r2SCAN meta-GGA gives AgGeYb (#189) (remark: the magnetic order is undecided) a net magnetic moment of 0.14 μB per atom.
r2SCAN+rVV10 predicts that C3ILi (#147) has a net magnetic moment of 0.00 μB per atom.
optB86b-vdW predicts that ISSb (#12) has a net magnetic moment of 0.00 μB per atom.
vdW-DF-cx gives Cl3Y (#193) a net magnetic moment of 0.00 μB per atom.
r2SCAN meta-GGA predicts that AlPd2Sr2 (#139) has a net magnetic moment of 0.00 μB per atom.
HSE06 hybrid DFT predicts that stannite Cu2GeHgS4 has a net magnetic moment of 0.00 μB per atom.
HSE06 hybrid DFT predicts that F6NbRb (#225) has a net magnetic moment of 0.00 μB per atom.
r2SCAN meta-GGA gives AlO4RbSi (#173) a net magnetic moment of 0.00 μB per atom.
r2SCAN meta-GGA gives BaMg2Pd (Cmcm) a net magnetic moment of 0.00 μB per atom.
GGA-PBE gives Cl9Cs3Rh2 (#160) a net magnetic moment of 0.00 μB per atom.
r2SCAN meta-GGA predicts that Al2ZnZr (#131) has a net magnetic moment of 0.00 μB per atom.
HSE06 hybrid DFT predicts that MgBe(CN2)2 (C222) has a net magnetic moment of 0.00 μB per atom.
r2SCAN+U predicts that Ba2MnF6 (I4/mmm) has a net magnetic moment of 0.00 μB per atom.
r2SCAN meta-GGA gives B2Ca2O7Si (#14) a net magnetic moment of 0.00 μB per atom.
r2SCAN meta-GGA gives Cs2HgSn (P3121) a net magnetic moment of 0.00 μB per atom.
vdW-DF3-opt2 predicts that RbPdP (P4/nmm) has a net magnetic moment of 0.00 μB per atom.
GGA-PBE predicts that LaTiSi (I4/mmm) has a net magnetic moment of 0.00 μB per atom.
r2SCAN+U+rVV10 predicts that Cl4HgMn (#166) (remark: the magnetic order is undecided) has a net magnetic moment of 0.83 μB per atom.
GGA-PBE gives C2NiSc (#129) a net magnetic moment of 0.00 μB per atom.
r2SCAN+rVV10 predicts that IPoPt (#131) has a net magnetic moment of 0.00 μB per atom.
r2SCAN+rVV10 predicts that Cl2Hg (#36) has a net magnetic moment of 0.00 μB per atom.
r2SCAN meta-GGA predicts that Cs3GaO6W (#2) has a net magnetic moment of 0.00 μB per atom.
GGA-PBE predicts that D022 NbNi3 has a net magnetic moment of 0.00 μB per atom.
r2SCAN meta-GGA predicts that LaNbO4 (#141) has a net magnetic moment of 0.00 μB per atom.
GGA-PBE gives CrMg2O6W (#146) a net magnetic moment of 0.40 μB per atom.
r2SCAN+rVV10 gives LaYO2Te (P4/nmm) a net magnetic moment of 0.00 μB per atom.
r2SCAN meta-GGA gives Cs2Pt3Tl5 (#191) a net magnetic moment of 0.00 μB per atom.
r2SCAN meta-GGA gives B2NbW3 (#42) a net magnetic moment of 0.00 μB per atom.
r2SCAN meta-GGA predicts that MgMnN2 (#227) has a net magnetic moment of 0.00 μB per atom.
r2SCAN meta-GGA gives Cu2InZr (#225) a net magnetic moment of 0.00 μB per atom.
r2SCAN0 gives BeCl4Na2 (#62) a net magnetic moment of 0.00 μB per atom.
r2SCAN meta-GGA predicts that MnP-type TeZr has a net magnetic moment of 0.00 μB per atom.